crystal	space group	functional	result
Ta2NiO4Se2	Pm	r2SCAN+rVV10	volume of the conventional unit cell 672.3 Å³; number of atoms in the cell 45; volume per atom 14.94 Å³
Be₁₆SnTe₃₂Zn₁₅	#119	hybrid DFT (HSE06)	unit-cell volume (Z = 2) 3320 Å³
Zr4Hf4SiGe3	I4mm	PET-MAD-S 1.6 (machine-learned potential)	conventional cell volume 479.8 Å³; number of formula units Z 2
Al₂Ga₄S₃Te₃	#8	PET-OMat-S+D3(BJ) (machine-learned potential)	cell volume (Z = 2) 601.9 Å³; volume per atom 25.08 Å³
GaS₂	#1	DFT (r2SCAN)	volume of the conventional unit cell (6 atoms) 138.1 Å³; volume per atom 23.02 Å³
CdZnNb2O7	C2	PET-OMat-S (machine-learned potential)	unit cell volume (22 atoms) 333.7 Å³; volume per atom 15.17 Å³
Cl₂Pb₂Te	#12	DFT (LDA)	volume of the unit cell 294.5 Å³; number of formula units Z 2
TiO2	Pnma	DFT-PBEsol	unit cell volume 199.1 Å³; number of atoms in the cell 12
ordered Cd₃P₁.₅As₀.₅	#166	DFT-PBEsol	unit cell volume (hexagonal axes, 30 atoms) 707.4 Å³
Cd₄Hg₂SSe₄Te	#8	SG4	conventional cell volume (Z = 2) 691.6 Å³; volume per atom 28.82 Å³
I₆PbSnTl₂	#83	DFT-PBE	volume of the conventional unit cell 464.7 Å³; number of formula units Z 1
Ag₄Au₃Mg₂	#12	MACE-MPA-0 (machine-learned potential)	unit-cell volume 323.2 Å³; number of atoms in the cell 18
ordered ZnIn₀.₅Ga₄.₅	#191	DFT (r2SCAN)	conventional cell volume (12 atoms) 227.8 Å³
Al₂CoPt	#1	SevenNet-l3i5 (machine-learned potential)	conventional cell volume 214.3 Å³; number of atoms in the cell 16; volume per atom 13.40 Å³
SSe₃SnZr	#8	rev-vdW-DF2	unit cell volume (12 atoms) 304.2 Å³; volume per atom 25.35 Å³
Ag₂In₄Ti	#123	DFT (LDA)	unit cell volume 140.2 Å³; number of atoms in the cell 7
Ga₁₆Se₃₁Te₈W	#8	HSEsol	cell volume V (112 atoms) 2791 Å³
Ba2SeTe	Pmmn	SevenNet-l3i5+D3(BJ) (machine-learned potential)	unit cell volume 311.7 Å³; number of formula units Z 2; volume per atom 38.96 Å³
AgPdSn	#129	DFT (r2SCAN)	conventional cell volume (6 atoms) 112.8 Å³; volume per atom 18.80 Å³
FeNb₂PtSn₂	#122	hybrid DFT (HSE06)	unit cell volume 446.2 Å³; number of formula units Z 4; volume per atom 18.59 Å³
CuSb₃Ti₂	#115	DFT-PBEsol	volume of the conventional unit cell (Z = 1) 114.8 Å³
Br₂Sn	#12	r2SCAN+rVV10	volume of the unit cell 561.7 Å³; number of formula units Z 6; volume per atom 31.20 Å³
Co₅FeNi₂Ru₂	#8	DFT-PBEsol	unit cell volume 219.7 Å³; number of formula units Z 2
ordered CdGeSb₁.₅P₀.₅	#5	MACE-MPA-0 (machine-learned potential)	volume of the conventional unit cell (16 atoms) 476.1 Å³; volume per atom 29.76 Å³